Q: What does r²SCAN give for MnCu₅Al₂ (P4/mmm)?
A: The resistivity–mean free path product along the worst axis is 25.1 ×10⁻¹⁶ Ω m².

Task: estimate the r²SCAN result for Ba2AuAl2 (C2/c).
Answer: resistivity–mean free path product along the worst axis 56.3 ×10⁻¹⁶ Ω m²

Task: estimate the r²SCAN result for Sc₂HfCo₉ (R-3m).
Answer: resistivity–mean free path product along the worst axis 14.7 ×10⁻¹⁶ Ω m² and current spin polarisation P 61 %

Q: What does r2SCAN+rVV10 give for Y₄GeBi₂Se (P2/m)?
A: The resistivity–mean free path product along the worst axis is 81.5 ×10⁻¹⁶ Ω m².

Task: estimate the r²SCAN result for ThNb₃O₉ (P2₁/m).
Answer: resistivity–mean free path product along the worst axis 734 ×10⁻¹⁶ Ω m² and current spin polarisation P 100 %

Task: estimate the r²SCAN result for LiNpRh₂ (P4/mmm).
Answer: resistivity–mean free path product along the worst axis 22.7 ×10⁻¹⁶ Ω m²

Q: What does r²SCAN give for Ni3Pt (Pmm2)?
A: The resistivity–mean free path product along the worst axis is 8.22 ×10⁻¹⁶ Ω m² and the current spin polarisation P is 36 %.

Task: estimate the r²SCAN result for HfN (P63/mmc).
Answer: resistivity–mean free path product along the worst axis 28.7 ×10⁻¹⁶ Ω m²

Task: estimate the r²SCAN result for Mg2PdAg (P4/mmm).
Answer: resistivity–mean free path product along the worst axis 9.35 ×10⁻¹⁶ Ω m²

Q: What does r²SCAN give for Co5GaAl2B2 (P4/mbm)?
A: The resistivity–mean free path product along the worst axis is 68.4 ×10⁻¹⁶ Ω m².

Task: estimate the r²SCAN result for La2MnPt4Ge3 (P-4m2).
Answer: resistivity–mean free path product along the worst axis 58.8 ×10⁻¹⁶ Ω m²

Q: What does r²SCAN give for Mg₃Zr (P4/nmm)?
A: The resistivity–mean free path product along the worst axis is 23.7 ×10⁻¹⁶ Ω m².

Q: What does r²SCAN give for FeCo₄Ga (C2/m)?
A: The resistivity–mean free path product along the worst axis is 12.7 ×10⁻¹⁶ Ω m² and the current spin polarisation P is 81 %.

Q: What does r²SCAN give for Y₃CuGa₃Si₂ (P-62m)?
A: The resistivity–mean free path product along the worst axis is 25.8 ×10⁻¹⁶ Ω m².

Q: What does r²SCAN give for LaCoGa₂ (Cmmm)?
A: The resistivity–mean free path product along the worst axis is 51.6 ×10⁻¹⁶ Ω m².

Q: What does r²SCAN give for MnRh12Pt3 (P4/mmm)?
A: The resistivity–mean free path product along the worst axis is 8.64 ×10⁻¹⁶ Ω m² and the current spin polarisation P is 19 %.